{"formula": "CaMg5P4", "sg": "P-3m1", "xc": "PBEsol+D3", "volume of the unit cell [Å³]": 200.3, "number of atoms in the cell": 10, "volume per atom [Å³]": 20.03}
{"formula": "Zr₃BN", "sg": "#148", "xc": "r2SCAN+SOC", "volume of the unit cell (hexagonal axes) [Å³]": 472.2, "number of atoms in the cell": 30}
{"formula": "WC-type MoN", "sg": "P-6m2", "xc": "PBE", "volume of the unit cell [Å³]": 20.36, "number of atoms in the cell": 2}
{"formula": "Rb₂SrSnS₄", "sg": "#121", "xc": "r²SCAN", "volume of the unit cell [Å³]": 472.1, "number of formula units Z": 2}
{"formula": "HfPd₄Te₅Se₅", "sg": "#156", "xc": "vdW-DF-cx", "volume of the unit cell (Z = 1) [Å³]": 350.6}
{"formula": "MgCdTe₂", "sg": "#160", "xc": "PBEsol", "volume of the unit cell (hexagonal axes) [Å³]": 412.5, "number of formula units Z": 3}
{"formula": "Cu₂FeTiSe₄", "sg": "#121", "xc": "SevenNet-l3i5 (machine-learned potential)", "volume of the unit cell [Å³]": 357.6, "number of atoms in the cell": 16, "volume per atom [Å³]": 22.35}
{"formula": "Ag₂FeF₅", "sg": "#71", "xc": "r2SCAN+U", "volume of the unit cell (Z = 2) [Å³]": 220.0, "volume per atom [Å³]": 13.75}
{"formula": "SrRhH₃", "sg": "#221", "xc": "r²SCAN", "volume of the unit cell (5 atoms) [Å³]": 53.10}
{"formula": "Mg2Cd2Se3S", "sg": "P1", "xc": "SCAN+rVV10", "volume of the unit cell (8 atoms) [Å³]": 203.8}
{"formula": "Ba2Pt", "sg": "Fm-3m", "xc": "r2SCAN+rVV10", "volume of the unit cell (Z = 4) [Å³]": 437.6}
{"formula": "zincblende BeSe", "sg": "#216", "xc": "r2SCAN+rVV10", "volume of the unit cell (Z = 4) [Å³]": 136.5}
{"formula": "ZnGeAs2", "sg": "R3m", "xc": "PET-OMAD-S (machine-learned potential)", "volume of the unit cell (hexagonal axes, 12 atoms) [Å³]": 271.5}
{"formula": "Zr3N4", "sg": "R-3m", "xc": "PBEsol", "volume of the unit cell (hexagonal axes) [Å³]": 252.8, "number of formula units Z": 3}
{"formula": "SnGe₄Si₇", "sg": "#156", "xc": "PET-OMat-S (machine-learned potential)", "volume of the unit cell (12 atoms) [Å³]": 270.5, "volume per atom [Å³]": 22.54}
{"formula": "SmCo₂Be₂", "sg": "#139", "xc": "r²SCAN", "volume of the unit cell [Å³]": 136.4, "number of formula units Z": 2}